DFT results

PET-OMAD-S (machine-learned potential) run on lithium silver gold bromide (Li8AgAuBr6) in Immm finished: enthalpy of formation = -1.2 eV atom⁻¹
DFT (r2SCAN) run on CaCu2Ga2 in P4/nmm finished: atomic volume = 17 A^3/atom